1. MnAs₂Se₄ (space group C2/m): r²SCAN+rVV10 compression modulus 29 GPa
2. NaPuSnBr₆ (space group P-31c): r²SCAN+rVV10 net magnetization 0.20 T
3. L21 ScPd₂In: r²SCAN main Raman peak position 93 cm-1
4. Heusler ZrAu2In (space group Fm-3m), neutral Zr-on-In antisite, 32-atom cell, from the pure elements: N12 (remark: doubtful: it includes the strain energy of another functional's geometry) E_f 0.2 eV
5. IrSbS₄ (space group C2/m): r²SCAN+rVV10 46 component of the elastic stiffness tensor in Voigt notation -22.4 GPa
6. Y₃Mn₂Ni₇ (space group R-3m): r²SCAN d ln M/d ln V 0.70, bulk modulus 125 GPa
7. MnNi3Cu4 (space group C2/m): r²SCAN shear modulus 65.6 GPa, Young's modulus (Y) 175 GPa, Poisson's ratio 0.33, mass per unit volume 8.92 g/cc, bulk modulus 174 GPa, Ranganathan–Ostoja-Starzewski anisotropy index 0.39
8. Rb₂K₄Zn₂O₅ (space group C2/m): r²SCAN V_zz(Rb) -4.20 ×10²¹ V/m², EFG asymmetry parameter η at the Rb site 0.95, magnitude of the Rb quadrupole coupling constant 13.6 MHz, Rb NQR frequency ν_NQR (highest line) 7.74 MHz, V_zz(Zn) 20.6 ×10²¹ V/m², EFG asymmetry parameter η at the Zn site 0.26
9. HfOs on AlN (10-10): r²SCAN interface energy per unit area 2.52 J/m2
10. La₂Ce₂O₇ (space group Fd-3m): r²SCAN volume 16 Å³ per atom
11. LiAl(NH₂)₄ (space group P2₁/c), Tm substitutional on Li (Tm_Li): r²SCAN+rVV10 with HSE06 band edges (remark: further charges may be stable) zero-phonon line (ZPL) for hole capture at q = +1 3.32 eV, relaxation energy for hole capture in charge state +1 0.75 eV, average phonon energy ⟨ħω⟩ for hole trapping at a defect of charge +1 88 meV, classical barrier ΔE_b for non-radiative hole capture in the +1 charge state 2.21 eV, peak emission energy E_em for hole capture at charge +1 (if radiative) 2.57 eV, photoluminescence linewidth at 300 K for recombination of a valence-band hole with the defect in charge state +1 0.62 eV
12. RbLuZnTe₂S (space group Cmcm): r²SCAN+rVV10 volume 29 Å³ per atom